Computed values

| Formula | Symmetry | Case | Method | Remark | Result | experiment |
|---|---|---|---|---|---|---|
| orthorhombic Pt₂RhMg | Cmmm, no. 65 | - | r²SCAN | - | field gradient Vzz (Mg) 1.00 ×10²¹ V/m²; field gradient's asymmetry (Mg) 0.13; quadrupole coupling size (Mg) 4.80 MHz; highest NQR line (Mg) 1.44 MHz; field gradient Vzz (Rh) 5.32 ×10²¹ V/m² | - |
| amorphous Si₀.₅₅La₀.₂₅Ti₀.₂Ox | - | - | r2SCAN with HSE06's shift | a learned potential made the glass | theoretical Tauc gap 4.55 eV; refractive index at 633 nm 1.790 | - |
| tetragonal Pd₂VGe | I4/mmm, no. 139 | - | PBEsol+DMFT | not the ground state | largest lasting moment of a d shell in the paramagnet 1.632 μB; largest instantaneous moment of a d shell 2.366 μB; mass enhancement of the quasiparticles 3.165 | - |
| tetragonal SnCu₃ | I4/mmm, no. 139 | - | r²SCAN | - | reflectance (450 nm) 62 %; reflectance (550 nm) 63 %; reflectance (633 nm) 71 %; reflectance (650 nm) 72 % | - |
| cubic UBa₆O₈ | Fm-3m, no. 225 | - | r2SCAN+U | metallic, and in good metals electrons carry most of the heat | bulk over shear modulus 2.00; longitudinal sound speed 4.40 km/s; transverse sound speed 2.41 km/s; mean sound speed 2.69 km/s; Debye temperature 286 K; minimum lattice thermal conductivity 0.66 W/(m K) | - |
| orthorhombic Ga₃AgBa₂ | Fmmm, no. 69 | - | r²SCAN | - | mean Bader basin volume (Ba) 29.7 Å³; mean Bader basin volume (Ag) 30.1 Å³; mean Bader basin volume (Ga) 28.7 Å³ | - |
| monoclinic InGa₃N₄ (010) [wurtzite (11-20)] covered by face-centered cubic Al (110) | - | - | r2SCAN+rVV10 with HSE06 band edges | this method failed a lab check: a barrier's change between two metals on one substrate | electron barrier 0.18 eV; hole barrier 2.00 eV | - |
| tetragonal MoV₂Si | P4₂/mmc, no. 131 | chromium at the vanadium position, 1 in 16 | HSE | doubtful: it includes the strain energy of another functional's geometry | substitution energy 1.39 eV | - |
| rhombohedral Ca₃As₂O₈ | R-3m, no. 166 | - | r²SCAN | has imaginary modes; without LO-TO splitting | highest zone-center phonon 914 cm-1 | - |
| tetragonal BeCd₃S₄ | I-42m, no. 121 | - | r²SCAN | - | elastic constant (C11) 89.9 GPa; elastic constant (C12) 57.7 GPa; elastic constant (C13) 58.0 GPa; elastic constant (C33) 86.0 GPa; elastic constant (C44) 33.7 GPa; elastic constant (C66) 34.4 GPa | - |
| tetragonal ZnFeTi | I4mm, no. 107 | - | r²SCAN | - | mean interband ε2 from 800 to 2500 nm 25 | - |
| orthorhombic OsCl₂F₂ | Cmmm, no. 65 | - | r2SCAN+rVV10 | - | bulk modulus 28 GPa | - |
| monoclinic Hg₃RbBr₇ | C2/m, no. 12 | - | r2SCAN+rVV10 | - | electrons per atom (filled shells, Rb 4p) 6.0; band centre from the valence band top (filled shells, Rb 4p) -9.46 eV; electrons per atom (filled shells, Hg 5d) 9.9; band centre from the valence band top (filled shells, Hg 5d) -5.82 eV; electrons per atom (filled shells, Br 4p) 5.5; band centre from the valence band top (filled shells, Br 4p) -1.59 eV | - |
| tetragonal Ru₅Sc₂GeSi₂ | P4/mbm, no. 127 | - | r²SCAN | - | mean Bader charge (Sc) 1.63 e; mean Bader charge (Ru) -0.95 e; mean Bader charge (Ge) 0.13 e; mean Bader charge (Si) 0.69 e | - |
| monoclinic SnZrSr₂O₆ | P2₁/c, no. 14 | - | r²SCAN | - | mean on site force constant (Sr) 105 N/m; mean on site force constant (Zr) 375 N/m; mean on site force constant (Sn) 435 N/m; mean on site force constant (O) 180 N/m | - |
| PdBi2 on diamond(111) | - | - | r2SCAN with HSE06 band edges | this method failed its lab check | electron barrier 4.25 eV; hole barrier 1.05 eV | - |
| interface of AlAsSb (68.75% Sb) with AlPSb (50% Sb), strained to AlP₀.₅Sb₀.₅ (001) | - | - | HSE06 + spin-orbit coupling | - | hole barrier from the first layer into the second 0.436 eV; theoretical first layer's gap 1.209 eV; theoretical second layer's gap 1.460 eV | - |
| monoclinic Pu₂O₅ | C2/c, no. 15 | - | r2SCAN+U | - | energy above hull 89 meV/atom; density 8.38 g/cm³ | - |
| tetragonal ZnCuMg | I4mm, no. 107 | - | GGA-PBEsol | - | bulk modulus 79 GPa | ZnCuMg (phase not stated): bulk modulus = 58 GPa |
| monoclinic GaPt₅ | C2/m, no. 12 | - | r²SCAN | - | elastic constant (C44) 59.6 GPa; elastic constant (C55) 39.8 GPa; elastic constant (C66) 73.7 GPa; elastic constant (C15) 19.6 GPa; elastic constant (C25) 13.6 GPa; elastic constant (C35) -24.7 GPa | - |
| monoclinic In₂S₃ | C2/m, no. 12 | - | HSE | - | theoretical band gap 1.43 eV | In2S3 (β, I41/amd): band gap = 2.1 eV (indirect) |
| orthorhombic HgO | - | - | r2SCANh | - | formation energy -0.38 eV/atom | formation enthalpy = -21.71 kcal/mol (montroydite, red form) |
| rhombohedral GaV₂C | R-3m, no. 166 | - | HSE | - | lowest optical phonon at the zone centre (negative if imaginary) 129.9 cm⁻¹ | - |
| tetragonal V₅Cs₂O₁₃ | I4mm, no. 107 | - | r2SCAN+U | - | elastic constant (C11) 62.7 GPa; elastic constant (C12) 12.2 GPa; elastic constant (C13) 6.0 GPa; elastic constant (C33) 20.6 GPa; elastic constant (C44) 12.4 GPa; elastic constant (C66) 26.9 GPa | - |